K8Au2OSe in Cmmm, #65
functional: r²SCAN
interband ε2 (3 eV): 3.0
interband ε2 (5 eV): 2.0

Nb2Pd3Se8 in Pbam, Ce on Pd's site, site 4g at 0.14 0.28 0
functional: r2SCAN with HSE06 band edges
remark: further charges may be stable
emission width at 300 K (electron capture at charge +2): 0.23 eV

RbBe(BF4)F2 in Pm, #6
functional: HSE06
computed band gap: 9.12 eV

GaAl2N3 in Cc
functional: r²SCAN
elastic constant (C11): 412 GPa
elastic constant (C12): 121 GPa
elastic constant (C13): 83.9 GPa
elastic constant (C22): 412 GPa
elastic constant (C23): 84.2 GPa
elastic constant (C33): 450 GPa